zincblende CdO by DFT-r2SCAN (remark: doubtful: the gap is so narrow that the bands may be crossed or inverted) -> calculated band gap 0.0 eV; vs experimental value: CdO (phase not stated): band gap = 0.84 eV (indirect)
TiNiPtAl (space group F-43m, no. 216) by SCAN -> D(E) averaged from about 0.2 eV below to about 0.2 eV above EF 0.763 states/eV per atom, average electron speed at the Fermi level 3.224 10⁵ m/s
CsSmZnTe₃ (space group Cmcm, no. 63), T/K = 300 by r2SCAN+rVV10 -> phonon thermal conductivity along the a axis 1.6 W/(m K), lattice thermal conductivity along the b axis 0.43 W/(m K), c-axis lattice thermal conductivity 0.96 W/(m K)
CeAu₄Cd₂ (space group I4/mmm, no. 139), (100) slab, outermost layer half a plane of CeCd₂, subsurface 2 Au by DFT-r2SCAN -> surface energy 1.2 J/m2
monoclinic MoO₂ (10-1) contact on trigonal Te (10-10) by r2SCAN+rVV10 with HSE06 band edges (remark: this method failed a lab check: a barrier's change between two metals on one substrate) -> barrier height ΦBn 0.61 eV, barrier height ΦBp -0.20 eV
LaMgCu₁₀ (space group Pmmm, no. 47) by DFT-r2SCAN -> cell volume per atom 15 A^3/atom
MgVF₄ (space group Cmmm, no. 65) by r2SCAN+U -> elastic tensor component C11 209 GPa, elastic tensor component C12 15.7 GPa, elastic tensor component C13 98.3 GPa, elastic tensor component C22 235 GPa, elastic tensor component C23 54.9 GPa, elastic tensor component C33 171 GPa
PbAl2ZrO6 (space group P4/mmm) by MACE-MPA-0 (machine-learned potential) -> incompressibility 171 GPa